{"compound": "CdI2-type magnesium iodide", "method": "PBE+D3(BJ)", "volume of the unit cell (Z = 1) [Å³]": 100.4}
{"compound": "CsRbCa2Bi2", "space_group": "P4mm", "method": "HSE06", "conventional cell volume [Å³]": 268.3, "number of formula units Z": 1}
{"compound": "Zr2Re3Ru", "space_group": "No. 194", "method": "PBE", "unit cell volume (12 atoms) [Å³]": 207.7}
{"compound": "GeSi2C2Sn", "space_group": "No. 156", "method": "SevenNet-0 (machine-learned potential)", "unit-cell volume [Å³]": 186.9, "number of atoms in the cell": 12}